Computed values

compound & symmetry & theory & result \\
\hline
beryllium cadmium tin phosphide (BeCdSn$_{2}$P$_{4}$) & I$\bar{4}$ & DFT-r2SCAN & electron density-of-states effective mass 0.49 mₑ; 300 K effective density of conduction-band states N$_{C}$ 8.7e+18 cm^-3; CB1–CB2 separation 0.33 eV; effective mass of holes 0.38 mₑ; valence-band density-of-states effective mass 0.90 mₑ; valence-band effective DOS at 300 K 2.1e+19 cm^-3 \\
C$_{12}$H$_{9}$CoO$_{4}$ & C2/c & r2SCAN+rVV10 & electron density-of-states effective mass 4.5 mₑ; 300 K effective density of conduction-band states N$_{C}$ 2.4e+20 cm^-3; CB1–CB2 separation 0.00 eV; effective mass of holes 9.5 mₑ; valence-band density-of-states effective mass 5.9 mₑ; valence-band effective DOS at 300 K 3.6e+20 cm^-3 \\
(H3O)(HF)3F & P-1 & r2SCAN+rVV10 & electron density-of-states effective mass 0.58 mₑ; 300 K effective density of conduction-band states N$_{C}$ 1.1e+19 cm^-3; CB1–CB2 separation 3.99 eV; effective mass of holes 9.4 mₑ; valence-band density-of-states effective mass 13 mₑ; valence-band effective DOS at 300 K 1.2e+21 cm^-3 \\
copper indium zirconium sulfide (CuInZrS$_{3}$) & P2$_{1}$/m & DFT-r2SCAN & electron density-of-states effective mass 1.7 mₑ; 300 K effective density of conduction-band states N$_{C}$ 5.6e+19 cm^-3; CB1–CB2 separation 0.24 eV; effective mass of holes 1.4 mₑ; valence-band density-of-states effective mass 1.8 mₑ; valence-band effective DOS at 300 K 6e+19 cm^-3 \\
thallium magnesium chloride (Tl$_{3}$Mg$_{2}$Cl$_{7}$) & Cmmm & r2SCAN+rVV10 & electron density-of-states effective mass 1.2 mₑ; 300 K effective density of conduction-band states N$_{C}$ 3.4e+19 cm^-3; CB1–CB2 separation 0.06 eV; effective mass of holes 1.3 mₑ; valence-band density-of-states effective mass 1.3 mₑ; valence-band effective DOS at 300 K 3.6e+19 cm^-3 \\
potassium sodium uranium bromide (K$_{2}$NaUBr$_{8}$) & P2/m & r2SCAN+U & electron density-of-states effective mass 7.9 mₑ; 300 K effective density of conduction-band states N$_{C}$ 5.5e+20 cm^-3; gap to the next-higher conduction band in the same spin channel 0.00 eV; energy separation to the opposite-spin conduction band minimum 0.65 eV; effective mass of holes 8.6 mₑ; valence-band density-of-states effective mass 9.2 mₑ \\
potassium thallium indium bromide (KTl$_{2}$In$_{3}$Br$_{6}$) & C2/m & r2SCAN+rVV10 & electron density-of-states effective mass 1.2 mₑ; 300 K effective density of conduction-band states N$_{C}$ 3.2e+19 cm^-3; CB1–CB2 separation 0.47 eV; effective mass of holes 0.80 mₑ; valence-band density-of-states effective mass 2.0 mₑ; valence-band effective DOS at 300 K 7e+19 cm^-3 \\
HgRb$_{3}$Ge$_{2}$Br$_{9}$ & P$\bar{3}$m1 & r2SCAN+rVV10 & electron density-of-states effective mass 0.26 mₑ; 300 K effective density of conduction-band states N$_{C}$ 3.3e+18 cm^-3; CB1–CB2 separation 2.24 eV; effective mass of holes 0.36 mₑ; valence-band density-of-states effective mass 1.7 mₑ; valence-band effective DOS at 300 K 5.4e+19 cm^-3 \\
silver palladium oxide (Ag$_{2}$PdO$_{2}$) & C2/m & DFT-r2SCAN & electron density-of-states effective mass 1.8 mₑ; 300 K effective density of conduction-band states N$_{C}$ 6e+19 cm^-3; CB1–CB2 separation 1.69 eV; effective mass of holes 1.6 mₑ; valence-band density-of-states effective mass 5.3 mₑ; valence-band effective DOS at 300 K 3e+20 cm^-3 \\
thallium lanthanum neptunium selenide (Tl$_{3}$LaNp$_{2}$Se$_{6}$) & C2/m & r2SCAN+rVV10 & electron density-of-states effective mass 1.4 mₑ; 300 K effective density of conduction-band states N$_{C}$ 4.3e+19 cm^-3; gap to the next-higher conduction band in the same spin channel 0.04 eV; energy separation to the opposite-spin conduction band minimum 0.25 eV; effective mass of holes 1.2 mₑ; valence-band density-of-states effective mass 1.5 mₑ \\
rubidium sodium scandium bromide (Rb$_{2}$NaScBr$_{6}$) & Fm$\bar{3}$m & r2SCAN+rVV10 & electron density-of-states effective mass 12 mₑ; 300 K effective density of conduction-band states N$_{C}$ 1e+21 cm^-3; CB1–CB2 separation 0.00 eV; effective mass of holes 1.7 mₑ; valence-band density-of-states effective mass 6.5 mₑ; valence-band effective DOS at 300 K 4.2e+20 cm^-3 \\
RbK2AmV2O8 & P-3m1 & DFT-r2SCAN & electron density-of-states effective mass 8.7 mₑ; 300 K effective density of conduction-band states N$_{C}$ 6.4e+20 cm^-3; gap to the next-higher conduction band in the same spin channel 0.96 eV; energy separation to the opposite-spin conduction band minimum 1.16 eV; effective mass of holes 6.6 mₑ; valence-band density-of-states effective mass 13 mₑ \\
Rb$_{3}$HClF & P2$_{1}$/m & r2SCAN+rVV10 & electron density-of-states effective mass 0.62 mₑ; 300 K effective density of conduction-band states N$_{C}$ 1.2e+19 cm^-3; CB1–CB2 separation 0.83 eV; effective mass of holes 7.3 mₑ; valence-band density-of-states effective mass 13 mₑ; valence-band effective DOS at 300 K 1.2e+21 cm^-3 \\
Li2MgHgI6 & R3 & r2SCAN+rVV10 & electron density-of-states effective mass 2.9 mₑ; 300 K effective density of conduction-band states N$_{C}$ 1.2e+20 cm^-3; CB1–CB2 separation 1.92 eV; effective mass of holes 1.2 mₑ; valence-band density-of-states effective mass 1.9 mₑ; valence-band effective DOS at 300 K 6.3e+19 cm^-3 \\
rubidium strontium tin oxide (Rb$_{2}$SrSnO$_{4}$) & I$\bar{4}$ & DFT-r2SCAN & electron density-of-states effective mass 0.44 mₑ; 300 K effective density of conduction-band states N$_{C}$ 7.3e+18 cm^-3; CB1–CB2 separation 3.45 eV; effective mass of holes 8.1 mₑ; valence-band density-of-states effective mass 17 mₑ; valence-band effective DOS at 300 K 1.7e+21 cm^-3 \\
C$_{10}$H$_{8}$N$_{2}$S & P$\bar{1}$ & r2SCAN+rVV10 & electron density-of-states effective mass 3.5 mₑ; 300 K effective density of conduction-band states N$_{C}$ 1.7e+20 cm^-3; CB1–CB2 separation 0.11 eV; effective mass of holes 4.2 mₑ; valence-band density-of-states effective mass 5.1 mₑ; valence-band effective DOS at 300 K 2.9e+20 cm^-3 \\